Calculated properties

Formula  Space group  Method  Result
C1 Mg1 Mn2 Ru1  P4/mmm, tetragonal  r²SCAN  Fermi-level DOS projected onto Mn 3d orbitals (per eV per Mn atom) 0.30; Fermi-level DOS projected onto Ru 4d orbitals (per eV per Ru atom) 0.57; Fermi-level DOS projected onto C 2p orbitals (per eV per C atom) 0.11
Ga4 Rh2 Ru1  I4/mmm, tetragonal  r²SCAN  Fermi-level DOS projected onto Ru 4d orbitals (per eV per Ru atom) 0.48; Fermi-level DOS projected onto Rh 4d orbitals (per eV per Rh atom) 0.84; Fermi-level DOS projected onto Ga 4s orbitals (per eV per Ga atom) 0.048; Fermi-level DOS projected onto Ga 4p orbitals (per eV per Ga atom) 0.26
Rh4IrPt3  C2/m  r²SCAN  Fermi-level DOS projected onto Rh 4d orbitals (per eV per Rh atom) 1.52; Fermi-level DOS projected onto Ir 5d orbitals (per eV per Ir atom) 1.33; Fermi-level DOS projected onto Pt 5d orbitals (per eV per Pt atom) 1.04
Nb5 Ru4 Ta1  C2/m, monoclinic  r²SCAN  Fermi-level DOS projected onto Ta 5d orbitals (per eV per Ta atom) 0.57; Fermi-level DOS projected onto Nb 4d orbitals (per eV per Nb atom) 0.74; Fermi-level DOS projected onto Ru 4d orbitals (per eV per Ru atom) 0.56
La2Ag3ZnIn4  P-4m2  r²SCAN  Fermi-level DOS projected onto La 5d orbitals (per eV per La atom) 1.05; Fermi-level DOS projected onto La 4f orbitals (per eV per La atom) 0.10; Fermi-level DOS projected onto Ag 4d orbitals (per eV per Ag atom) 0.072; Fermi-level DOS projected onto Zn 3d orbitals (per eV per Zn atom) 0.010; Fermi-level DOS projected onto In 5s orbitals (per eV per In atom) 0.040; Fermi-level DOS projected onto In 5p orbitals (per eV per In atom) 0.48
Au6 Ba2 Ga1 Zn1  R3̄m, rhombohedral  r²SCAN  Fermi-level DOS projected onto Ba 5d orbitals (per eV per Ba atom) 0.56; Fermi-level DOS projected onto Au 5d orbitals (per eV per Au atom) 0.064; Fermi-level DOS projected onto Zn 3d orbitals (per eV per Zn atom) 0.012; Fermi-level DOS projected onto Ga 4s orbitals (per eV per Ga atom) 0.13; Fermi-level DOS projected onto Ga 4p orbitals (per eV per Ga atom) 0.34
N3 P2 Sr8  C2/m, monoclinic  r2SCAN+rVV10  Fermi-level DOS projected onto Sr 4d orbitals (per eV per Sr atom) 0.080; Fermi-level DOS projected onto P 3p orbitals (per eV per P atom) 0.11; Fermi-level DOS projected onto N 2p orbitals (per eV per N atom) 0.024
Nb1 O4 Zr1  P2₁/c, monoclinic  r²SCAN  Fermi-level DOS projected onto Zr 4d orbitals (per eV per Zr atom) 0.051; Fermi-level DOS projected onto Nb 4d orbitals (per eV per Nb atom) 0.83; Fermi-level DOS projected onto O 2p orbitals (per eV per O atom) 0.051